Simulation summary

InMgBr2Cl (space group #123)
functional: SevenNet-0 (machine-learned potential)
unit cell volume: 143.1 Å³
number of atoms in the cell: 5

YbKSiS4 (space group #4)
functional: r²SCAN
remark: in a magnetic state that probably isn't this functional's lowest, since another run in it finds one of lower formation energy
cell volume (14 atoms): 349.9 Å³

Ga2AlBP4 (space group Pm)
functional: PET-MAD-S 1.6 (machine-learned potential)
unit cell volume (8 atoms): 144.1 Å³

bcc Si (space group Im-3m)
functional: r²SCAN
unit cell volume: 28.25 Å³
number of atoms in the cell: 2
volume per atom: 14.12 Å³

RbNbS3 (space group Cmc21)
functional: r²SCAN+rVV10
volume of the conventional unit cell: 533.8 Å³
number of atoms in the cell: 20

FeTlK2F6 (space group #14)
functional: r²SCAN+U
volume of the unit cell (20 atoms): 346.0 Å³
volume per atom: 17.30 Å³

Ti2MgP2Cl2 (space group #8)
functional: GGA-PBE
volume of the unit cell: 281.2 Å³
number of formula units Z: 2

BeCu2SnTe4 (space group I-4)
functional: MACE-MPA-0 (machine-learned potential)
volume of the unit cell (16 atoms): 444.5 Å³

GaS (space group R3m)
functional: HSE06+D3
volume of the conventional unit cell (hexagonal axes, 12 atoms): 249.7 Å³

IrOsRuP2 (space group #156)
functional: r²SCAN
cell volume V: 69.90 Å³
number of formula units Z: 1

In2MgO4 (space group #139)
functional: MACE-MPA-0 (machine-learned potential)
unit cell volume (14 atoms): 169.6 Å³
volume per atom: 12.12 Å³

2H-InAs
functional: HISS
volume of the conventional unit cell (4 atoms): 111.5 Å³

Hf3Si (space group #86)
functional: r²SCAN
unit cell volume: 633.3 Å³
number of atoms in the cell: 32
volume per atom: 19.79 Å³

MgPb2SnTe3S (space group Pm)
functional: r²SCAN+rVV10
volume of the unit cell (8 atoms): 243.7 Å³

BiSeCl (space group #186)
functional: PET-OMAD-S+D3(BJ) (machine-learned potential)
unit cell volume (Z = 2): 164.5 Å³

RbGeTaS5 (space group #2)
functional: r²SCAN+rVV10
volume of the conventional unit cell: 396.0 Å³
number of atoms in the cell: 16

LiSb2 (space group #123)
functional: r²SCAN
cell volume V (3 atoms): 72.48 Å³

Zr2AcCsO6 (space group #51)
functional: r²SCAN
unit cell volume (20 atoms): 296.8 Å³
volume per atom: 14.84 Å³

ZrGeO4 (space group #88)
functional: GGA-PBEsol
unit cell volume: 249.8 Å³
number of formula units Z: 4

SnSi5 (space group #156)
functional: WC
volume of the conventional unit cell (6 atoms): 133.0 Å³

Zn3Ni2Mg (space group #191)
functional: HISS
cell volume V: 86.03 Å³
number of atoms in the cell: 6

ScGa3C3 (space group P-6m2)
functional: DFT-LDA
conventional cell volume: 93.65 Å³
number of formula units Z: 1

TiBaO3 (space group #20)
functional: PET-OMAD-S+D3(BJ) (machine-learned potential)
unit-cell volume (Z = 12): 762.6 Å³

VNbF6 (space group #139)
functional: r²SCAN+U+rVV10
volume of the conventional unit cell (Z = 2): 260.8 Å³

NiSmGe3 (space group #65)
functional: r²SCAN
unit cell volume (Z = 4): 365.8 Å³

Ga2YLaCa2O8 (space group #26)
functional: r²SCAN
volume of the conventional unit cell: 412.7 Å³
number of atoms in the cell: 28

Hf2NbC2N (space group Imm2)
functional: HSE
conventional cell volume (12 atoms): 140.6 Å³
volume per atom: 11.72 Å³

Ga3Cu2Sr (space group #191)
functional: DFT-LDA
conventional cell volume: 99.56 Å³
number of formula units Z: 1

Pd(NO3)2·2H2O (space group #14)
functional: r²SCAN+rVV10
unit cell volume: 291.9 Å³
number of atoms in the cell: 30
volume per atom: 9.730 Å³

In15SnSi7O40P (space group #6)
functional: r²SCANh
unit cell volume (Z = 1): 917.1 Å³

Bi2Cd3ZnNa2K2Sb2 (space group #8)
functional: GGA-PBEsol
volume of the unit cell: 712.8 Å³
number of atoms in the cell: 24

MoNbO2 (space group #4)
functional: r²SCAN
volume of the unit cell: 1014 Å³
number of atoms in the cell: 80